Simulation summary

compound	space group	method	r2SCAN electronic dielectric constant
rhombohedral AlLu3O6	R-3, #148	r2SCAN	3.72
MgZn7Pd2O10	P-4m2	r2SCAN	4.76
defect chalcopyrite HgGa2Se4	I-4	r2SCAN	7.53
farringtonite (Mg3P2O8)	-	r2SCAN	2.39
rhombohedral Al2Ca3O6	R3c, #161	r2SCAN	3.00
BaCuScS3	Cmcm	r2SCAN	6.87
beta-Y2Si2O7	C2/m	r2SCAN	3.06
Na2ScSbSe4	R-3m	r2SCAN	8.54